First-principles data

## cubic CdF2 (110)/tetragonal SnO2 (100) heterojunction, fit 2
r2SCAN+rVV10 with HSE06 band edges results
valence band offset Ev(film) − Ev(substrate): -1.71 eV
conduction band offset Ec(film) − Ec(substrate): 0.659 eV

## tetragonal Rb2HgSnTe4 [I-42m, No. 121], (101) facet, half a plane of RbSn termination above Te
r2SCAN+rVV10 results
position of filled surface states above the valence band edge: 0.27 eV
direction-averaged surface stress (tensile positive): 0.3 N/m

## Ba2SrO3 [Immm]
r2SCAN results
mean atomic volume: 19.9 A^3/atom

## CoSn-type RhPb
r2SCAN results
electric field gradient (EFG) Vzz at rhodium nuclei: 5.25 ×10²¹ V/m²
Rh quadrupolar asymmetry parameter ηQ: 0.69

## hexagonal HfAuGa [P-6m2, No. 187]
r2SCAN results
DOS at the Fermi level: 0.29 per eV per atom

## chalcopyrite CdGeAs2 [I-42d], C on As's site, in the growth that favours it most
r2SCAN+rVV10 with HSE06 band edges results
formation energy with the Fermi level at midgap: 2.50 eV

## monoclinic Cs4AcO4 [C2/m, No. 12]
r2SCAN+rVV10 results
electron effective mass mn* (density of states): 6.2 mₑ
CB effective density of states at 300 K: 3.9e+20 per cm³
spacing of the two lowest conduction bands in the spin channel of the CBM: 1.99 eV
effective mass (holes): 4.8 mₑ
hole density-of-states effective mass: 6.0 mₑ
VB effective density of states at 300 K: 3.7e+20 per cm³

## NpGe3 [Pm-3m]
r2SCAN results
mean Np Bader volume: 19.5 Å^3
mean Ge Bader volume: 19.1 Å^3

## MoSSe [Pmma], sheet, 1 layer
r2SCAN+rVV10 results
E_vac − E_CBM: 4.07 eV

## orthorhombic PbCu2SiTe4 [I222, No. 23]
optB88-vdW results
calculated energy band gap: 0.20 eV

## tetragonal BaPdZnSb2 [P4/nmm, No. 129]
r2SCAN+rVV10 results
shear modulus: 29.8 GPa
Young's modulus: 77.8 GPa
ν: 0.31
volumetric mass density: 7.38 g/cm³
bulk modulus B: 66.6 GPa
universal anisotropy index A^U: 0.36

## orthorhombic Ba2Al3Ge [Pmm2, No. 25]
r2SCAN results
4p-projected electron count per Ge site in the occupied bands: 3.4
occupied Ge 4p band center relative to the Fermi level: -2.34 eV

## cubic LiScAu6 [Fm-3m, No. 225], (110) facet
r2SCAN results
WF: 4.71 eV

## In0.875Ga0.125As/In0.8125Ga0.1875As0.625P0.375 on InAs0.75P0.25(001)
HSE06 + SOC results
conduction band offset Ec(second layer) − Ec(first layer): 0.200 eV
valence band offset Ev(first layer) − Ev(second layer): 0.0660 eV
calculated energy gap of the first layer: 0.335 eV
calculated energy gap of the second layer: 0.601 eV

## rhombohedral Cd5SSeTe3 [R3m, No. 160], uniaxially strained by +1.6% along [0001], zero transverse strain
DD-r2SCANH results
calculated minimum direct band gap: 1.218 eV

## orthorhombic Y2PtSi [Amm2, No. 38]
r2SCAN results
bulk modulus K: 98 GPa